r2SCAN run on tetragonal Fe₂ErGe₂ (I4/mmm) finished: unit cell volume (10 atoms) = 164.0 Å³, volume per atom = 16.40 Å³
HSE06 run on NbPt4 (I4/m) finished: unit cell volume = 154.5 Å³, number of formula units Z = 2
r2SCAN run on tetragonal ZrO₂ finished: unit cell volume = 67.81 Å³, number of formula units Z = 2, volume per atom = 11.30 Å³
r2SCAN run on orthorhombic BeTi₃B₄C (Amm2) finished: unit cell volume (Z = 2) = 154.8 Å³
r2SCAN run on tetragonal InY₂Ge₂ (P4/mbm) finished: unit cell volume (10 atoms) = 228.1 Å³
PBEsol run on rhombohedral AuBa₂O₂Cl (R-3m) finished: unit cell volume (hexagonal axes, 18 atoms) = 453.0 Å³
r2SCAN run on Bi2ScO4Cl (P4/mmm) finished: unit cell volume (8 atoms) = 126.2 Å³
r²SCAN+rVV10 run on C7H8ClNOZn (P212121) finished: unit cell volume (Z = 4) = 798.0 Å³, volume per atom = 10.50 Å³